Task: estimate the r2SCAN result for MnFe3Si4 (R3).
Answer: electrons per atom (filled shells, Mn 3d) 6.0, band centre from the Fermi level (filled shells, Mn 3d) -2.59 eV, electrons per atom (filled shells, Fe 3d) 7.1, band centre from the Fermi level (filled shells, Fe 3d) -2.27 eV, electrons per atom (filled shells, Si 3p) 2.9 and band centre from the Fermi level (filled shells, Si 3p) -5.06 eV

Task: estimate the r2SCAN+U+rVV10 result for Cl8 Fe2 Mn1 (C2/m).
Answer: energy of formation -1.16 eV/atom

Q: What does r2SCAN give for a (110)-oriented Na6(PO4)2·H2O surface (C2/c) (terminated by a half layer of O, with a half layer of O and H beneath)?
A: The surface energy is 0.65 J/m2.

Task: estimate the r2SCAN+U result for Ag1 Cl5 Pu1 Rb1 (C2/c).
Answer: field gradient Vzz (Rb) 4.08 ×10²¹ V/m², field gradient's asymmetry (Rb) 0.46, quadrupole coupling size (Rb) 13.2 MHz, highest NQR line (Rb) 6.82 MHz, field gradient Vzz (Ag) 3.24 ×10²¹ V/m² and field gradient's asymmetry (Ag) 0.89

Q: What does r2SCAN give for MnPdPtIn (I-4m2)?
A: The shear modulus is 28.8 GPa, the Young's modulus is 81.4 GPa, the Poisson ratio is 0.41, the density is 12 g/cm³, the hydrostatic bulk modulus is 153 GPa and the universal anisotropy index is 25.

Q: What does N12 give for In2 Mg1 N4 Sn1 (I-42m) (lattice parameters set to MgGa2SnN4 values) (remark: doubtful)?
A: The mean electronic relative permittivity is 6.422 and the long-wavelength refractive index (mean over directions) is 2.534.

Task: estimate the r2SCAN with HSE06 band edges result for Nb on Y's site in fergusonite YNbO4 (C2/c) (remark: further charges may be stable).
Answer: emission width at 300 K (hole capture at charge +1) 0.62 eV

Q: What does r2SCAN give for La4 O1 Sn2 (P2_1/m)?
A: The magnetisation is 0.10 T and the spin polarisation at Fermi level is 47 %.

Q: What does r2SCAN+rVV10 give for cubic FeCo(110) on rhombohedral IrF3(10-14)?
A: The shortest distance across is 1.96 Å and the interface dipole is -2.21 eV.

Q: What does r2SCAN+D3(BJ)-ATM+SOC give for a (001)-oriented C2 Nb2 V1 surface (C2/m) (16.5 Å thick film)?
A: The work function is 3.21 eV.

Task: estimate the r2SCAN result for Cu1 K1 Mn1 S1 Se2 (Cmcm).
Answer: electrons per atom (filled shells, Se 4p) 4.8, band centre from the Fermi level (filled shells, Se 4p) -2.83 eV, electrons per atom (filled shells, S 3p) 4.9 and band centre from the Fermi level (filled shells, S 3p) -3.39 eV

Task: estimate the r2SCAN result for In1 Ir2 Mg2 Rh1 Y3 (Amm2).
Answer: electrons per atom (filled shells, Y 4d) 2.1, band centre from the Fermi level (filled shells, Y 4d) -2.51 eV, electrons per atom (filled shells, Rh 4d) 8.7, band centre from the Fermi level (filled shells, Rh 4d) -2.30 eV, electrons per atom (filled shells, Ir 5d) 8.3 and band centre from the Fermi level (filled shells, Ir 5d) -2.39 eV

Q: What does r2SCAN + spin-orbit coupling give for electron carriers in Al2 As3 In1 (Cc)?
A: The highest power factor over relaxation time (with a coefficient of at least 100 microvolt per K, 300 K) is 9.8 ×10¹⁰ W/(m K² s) and the highest power factor over relaxation time (with a coefficient of at least 100 microvolt per K, 600 K) is 41 ×10¹⁰ W/(m K² s).

Task: estimate the r2SCAN+rVV10 result for P3121 Te(10-10) on P63/mmc AgAlO2(10-10).
Answer: work of separation 0.36 J/m², shortest distance across 2.82 Å and interface dipole -0.23 eV

When CuAl2 (I4/mcm) is measured, the formation enthalpy is -9.75 kcal/mol (298 K).
Q: What does OFR2 give for C16 copper dialuminide?
A: The energy of formation is -0.15 eV/atom.

Q: What does r2SCAN+rVV10 give for C8H2ClIN2S2Se2 (Pc)?
A: The field gradient Vzz (I) is 128 ×10²¹ V/m², the field gradient's asymmetry (I) is 0.04, the quadrupole coupling size (I) is 2127 MHz, the highest NQR line (I) is 638 MHz, the field gradient Vzz (Cl) is 37.5 ×10²¹ V/m² and the field gradient's asymmetry (Cl) is 0.08.

Task: estimate the r2SCAN result for Mn2ZnGa2 (C2/m).
Answer: elastic constant (C44) 16.2 GPa, elastic constant (C55) 54.8 GPa, elastic constant (C66) 49.8 GPa, elastic constant (C15) -13.6 GPa, elastic constant (C25) -9.3 GPa and elastic constant (C35) -31.4 GPa

Q: What does diffusion Monte Carlo on cohesion (with LDA's fixed nodes, against r2SCAN+rVV10) give for As1 Mg1 P1 Si1 (I2_12_12_1)?
A: The correction by diffusion Monte Carlo to the cohesive energy is -0.16 eV per atom.

Q: What does revTPSS give for Co2 Ge2 Ni1 (Pmma) (remark: the magnetic order is undecided)?
A: The net moment is 0.07 μB/atom.

Task: estimate the r2SCAN result for a single copper impurity atom in Co2 Ir1 W1 (Cmcm).
Answer: heat of solution of Cu 0.51 eV, heat of solution of Cu at saturation 0.51 eV, change of volume by one atom of Cu 1.5 Å³ and excess of the heat at saturation over that from the element 0.00 eV

Q: What does r2SCAN+D4 give for Ir1 Te1 (R-3m)?
A: The net moment is 0.00 μB/atom.

Task: estimate the r2SCAN result for ZrNb5C5 (C2/m).
Answer: resistivity times mean free path along worst axis 22.9 ×10⁻¹⁶ Ω m²

Q: What does r2SCAN give for Au1 C2 Sb1 Y4 (P-6m2)?
A: The energy of formation is -0.71 eV/atom.

Q: What does PBEsol + spin-orbit coupling give for Ni1 Sb3 (Im-3)?
A: The superconducting gap is 0.063 meV, the London penetration depth is 65 nm, the coherence length is 1000 nm, the Sommerfeld coefficient with phonon enhancement is 8.5 mJ/(K² mol of formula units), the states of both spins at Fermi level is 0.62 per eV per atom and the plasma energy is 3.6 eV.